formula, space group, theory, DOS within ~0.2 eV of EF [states/eV per atom]
K2NbRuO6, Fm-3m, SCAN, 0.545